First-principles data

According to DFT (r2SCAN), Hf2Cr3Si [R-3m] has a magnetization M of 0.00 μB per atom. According to DFT (r2SCAN), ErPtGe [Pnma] has an unscreened plasma energy of the conduction electrons of 4.21 eV, a minimum principal-axis bare plasma energy ħω_p,min of 3.71 eV, a lowest plasmon energy of 16.42 eV, a solar absorptivity of the opaque material of 49 %, a light transmittance τv of a 10 nm layer of 34 % and a hyperbolic spectral bandwidth Δ(ħω) of 0.00 eV. According to r2SCAN+rVV10, Cs4La6OsBr13 [P-1] has an energy above the ground-state hull of 0.0 meV per atom, a cohesive energy (E_coh) of 4.27 eV atom⁻¹, a crystal density of 4.67 g cm⁻³ and an E_form (SOC) of -1.923 eV atom⁻¹. At the DFT (r2SCAN) level, CaLaGaO4 [Pnma] shows a La 5d electron count per atom (filled states) of 1.1, a centre of gravity of the occupied La 5d states with respect to the top of the valence band of -1.82 eV, a La 4f electron count per atom (filled states) of 0.2, a centre of gravity of the occupied La 4f states with respect to the top of the valence band of -0.90 eV, a Ga 4s electron count per atom (filled states) of 0.5 and a centre of gravity of the occupied Ga 4s states with respect to the top of the valence band of -4.55 eV. According to DFT (r2SCAN), YCo2RhSi2 [Imma] has a mean Bader effective charge QB of Y of 1.75 e, a mean Bader effective charge QB of Co of -0.60 e, a mean Bader effective charge QB of Rh of -1.09 e and a mean Bader effective charge QB of Si of 0.27 e. According to r2SCAN+rVV10, C18H48GeSi3Sn [R3] has a formation energy per atom of -0.17 eV atom⁻¹. At the DFT (r2SCAN) level, Sc3Hf4TaN8 [R-3m] shows a L* value of 94, an a* of -9, a CIE 1976 b* coordinate of 31 and a C* value in CIELAB color space of 32. At the DFT (r2SCAN) level, Ti4CuAuN2 [P-6m2] shows a N_3d(EF) of Ti in states/(eV·Ti atom) of 0.54, a N_3d(EF) of Cu in states/(eV·Cu atom) of 0.15, a N_5d(EF) of Au in states/(eV·Au atom) of 0.061 and a N_2p(EF) of N in states/(eV·N atom) of 0.042. At the DFT (r2SCAN) level, the Mössbauer signal from 189Os nuclei in RbOsV2O8 [C2/m] shows an Os isomer shift relative to a ¹⁸⁹Ir source of -0.21 mm/s. At the GFN1-xTB (tight binding) level, η-Ti3N2 [R-3m] (at 5 GPa) shows a lowest optical-branch frequency at the BZ center (negative for an imaginary mode) of 150.1 1/cm. According to hybrid DFT (HSE06), FrKPo2 [P-6m2] has a calculated electronic band gap of 0.63 eV. According to DFT (r2SCAN), CaP2S6 [C2/c] has an elastic tensor component C11 of 51.7 GPa, an elastic tensor component C12 of 15.0 GPa, an elastic tensor component C13 of 5.0 GPa, an elastic tensor component C22 of 40.2 GPa, an elastic tensor component C23 of 21.1 GPa and an elastic tensor component C33 of 57.2 GPa. According to r2SCAN+rVV10, Ag5Te3 [I4/mcm] has a Drude plasma frequency of 2.98 eV, a root-mean-square Fermi velocity of 7.03 ×10⁵ m/s, a product of resistivity and mean free path of 42.1 ×10⁻¹⁶ Ω m², a minimum plasma frequency of 2.49 eV, a maximum Drude plasma frequency of 3.76 eV and a product of resistivity and electron mean free path along the most favourable axis of 30.2 ×10⁻¹⁶ Ω m². At the vdW-DF2 level, Sc2Ru6B [Fm-3m] shows a density of electronic states g(E) within roughly 0.2 eV on either side of the Fermi level of 1.220 states/eV per atom. According to DFT (r2SCAN), Sr2Mg2P3 [C2/m] has an elastic tensor component C44 of 38.7 GPa, an elastic tensor component C55 of 39.4 GPa, an elastic tensor component C66 of 36.6 GPa, an elastic tensor component C15 of -5.7 GPa, an elastic tensor component C25 of 4.0 GPa and an elastic tensor component C35 of -6.3 GPa. According to DFT (r2SCAN), Li2Sr8B20O36(B2O5)(OH)2 [P-1] has a bulk modulus of elasticity of 78.5 GPa.